Compound; Symmetry; Theory; Remark; Result; measured
Ca6FNSn2; Fm-3m; r²SCAN + SOC; The undoped crystal's own electrons and holes change the coefficient by 10 μV/K or more up to 10¹⁸ per cm³ at 600 K and up to 10¹⁹ at 900 K, and the second set's often at heavier doping and lower temperature too. Those values hang on the gap, and on giving electrons and holes the same relaxation time. r2SCAN usually makes a gap too narrow. HSE06 gives these bands a gap of 0.51 eV; "intrinsic carrier conc. (T = 300 K) 2.1e+16 cm⁻³; intrinsic carrier conc. (T = 600 K) 1e+18 cm⁻³; intrinsic carrier conc. (T = 900 K) 5.4e+18 cm⁻³"; -
MgGeP2(100) [I-42d]/ZnSiAs2(100) [I-42d] interface, coincidence cell 3; -; r²SCAN+rVV10 with HSE06 band edges; not checked against measurements; "valence band offset of the film with respect to the substrate -0.70 eV; conduction band offset of the film with respect to the substrate -0.31 eV"; -
wurtzite AlN; P63mc; r2SCAN; -; "frequency of the highest phonon mode 924 cm-1; highest zone-centre LO frequency 924 cm-1; arithmetic mean of the phonon frequencies 532 cm-1; Debye temperature θ_D from the average phonon frequency 1021 K; widest phononic band gap 42 cm-1; E_ZPE 98.9 meV per atom"; zone-centre LO phonon 917 cm⁻¹ (wurtzite, E1), Debye temperature 950 K
Ag3SSe3V; R3m; GW (G0W0 from r²SCAN); -; calculated VBM–CBM gap 1.56 eV; -